First-principles data

r2SCAN+rVV10 gives Ba2S6Y3 [C2/m, no. 12] a particle elongation (Gibbs–Wulff construction) of 1, a Wulff shape flatness of 1.042, a Wulff area fraction of the main facet family of 59 %, an area-weighted mean surface energy from the Wulff construction of 0.63 J/m^2 and a formation energy of a 5 nm nanoparticle of -2.273 eV/atom.
DFT-r2SCAN predicts that As3Si3Ti10 [P-62m, no. 189] has a particle elongation (Gibbs–Wulff construction) of 1, a Wulff shape flatness of 1.17, a Wulff area fraction of the main facet family of 41 %, an area-weighted mean surface energy from the Wulff construction of 1.876 J/m^2, a formation energy of a 5 nm nanoparticle of -0.662 eV/atom and a Wulff shape sphericity Ψ of 0.95.
r2SCAN+rVV10 gives GeTi2 [P-62m, no. 189] a particle elongation (Gibbs–Wulff construction) of 1, a Wulff shape flatness of 1.064, an area-weighted mean surface energy from the Wulff construction of 2.30 J/m^2, a formation energy of a 5 nm nanoparticle of -0.403 eV/atom and a Wulff shape sphericity Ψ of 0.96.
DFT-r2SCAN gives MgNZr2 [R-3m, no. 166] a particle elongation (Gibbs–Wulff construction) of 1, a Wulff shape flatness of 1.15, an area-weighted mean surface energy from the Wulff construction of 1.45 J/m^2, a formation energy of a 5 nm nanoparticle of -0.759 eV/atom and a Wulff shape sphericity Ψ of 0.92.
r2SCAN+rVV10 gives Au3Rh3Sc2 [Pmmm, no. 47] a particle elongation (Gibbs–Wulff construction) of 1, a Wulff shape flatness of 1.07, a Wulff area fraction of the main facet family of 38 %, an area-weighted mean surface energy from the Wulff construction of 2.094 J/m^2, a formation energy of a 5 nm nanoparticle of -0.445 eV/atom and a Wulff shape sphericity Ψ of 0.96.
r2SCAN+rVV10 gives CaLaMg [P4/nmm, no. 129] a particle elongation (Gibbs–Wulff construction) of 1, a Wulff shape flatness of 1.27, a Wulff area fraction of the main facet family of 27 %, an area-weighted mean surface energy from the Wulff construction of 0.716 J/m^2, a formation energy of a 5 nm nanoparticle of 0.144 eV/atom and a Wulff shape sphericity Ψ of 0.92.
r2SCAN+rVV10 gives In6Se7 [P21/m] a particle elongation (Gibbs–Wulff construction) of 1.06, a Wulff shape flatness of 1.289, a Wulff area fraction of the main facet family of 26 %, an area-weighted mean surface energy from the Wulff construction of 0.42 J/m^2, a formation energy of a 5 nm nanoparticle of -0.555 eV/atom and a Wulff shape sphericity Ψ of 0.91.
DFT-r2SCAN predicts that AsSc5Se5 [C2/m, no. 12] has a particle elongation (Gibbs–Wulff construction) of 1.03, a Wulff shape flatness of 1.161, a Wulff area fraction of the main facet family of 37 %, an area-weighted mean surface energy from the Wulff construction of 0.55 J/m^2, a formation energy of a 5 nm nanoparticle of -1.786 eV/atom and a Wulff shape sphericity Ψ of 0.81.
DFT-r2SCAN predicts that AlOZr6 [R-3, no. 148] has a particle elongation (Gibbs–Wulff construction) of 1, a Wulff shape flatness of 1.04, a Wulff area fraction of the main facet family of 40 %, an area-weighted mean surface energy from the Wulff construction of 1.687 J/m^2, a formation energy of a 5 nm nanoparticle of -0.561 eV/atom and a Wulff shape sphericity Ψ of 0.95.
r2SCAN+rVV10 gives TeZr [P-6m2, no. 187] (remark: with most of the surface rearranged) a particle elongation (Gibbs–Wulff construction) of 1.33, a Wulff shape flatness of 1, a Wulff area fraction of the main facet family of 65 %, an area-weighted mean surface energy from the Wulff construction of 1.26 J/m^2, a formation energy of a 5 nm nanoparticle of -0.839 eV/atom and a Wulff shape sphericity Ψ of 0.96.
r2SCAN+rVV10 gives InNi6Zn3 [P2_1/m, no. 11] a particle elongation (Gibbs–Wulff construction) of 1, a Wulff shape flatness of 1.05, a Wulff area fraction of the main facet family of 29 %, an area-weighted mean surface energy from the Wulff construction of 1.967 J/m^2, a formation energy of a 5 nm nanoparticle of 0.030 eV/atom and a Wulff shape sphericity Ψ of 0.93.
DFT-r2SCAN gives Co7Ir3 [Amm2, no. 38] a particle elongation (Gibbs–Wulff construction) of 1.02, a Wulff shape flatness of 1, an area-weighted mean surface energy from the Wulff construction of 2.317 J/m^2, a formation energy of a 5 nm nanoparticle of 0.276 eV/atom and a Wulff shape sphericity Ψ of 0.94.
DFT-r2SCAN predicts that N4Sc4Ti [I4/m, no. 87] has a particle elongation (Gibbs–Wulff construction) of 1, a Wulff shape flatness of 1.07, a Wulff area fraction of the main facet family of 63 %, an area-weighted mean surface energy from the Wulff construction of 1.46 J/m^2, a formation energy of a 5 nm nanoparticle of -1.719 eV/atom and a Wulff shape sphericity Ψ of 0.83.
DFT-r2SCAN predicts that O2SrZn [Pnma, no. 62] has a particle elongation (Gibbs–Wulff construction) of 1.01, a Wulff shape flatness of 1.01, a Wulff area fraction of the main facet family of 38 %, an area-weighted mean surface energy from the Wulff construction of 0.933 J/m^2, a formation energy of a 5 nm nanoparticle of -2.217 eV/atom and a Wulff shape sphericity Ψ of 0.91.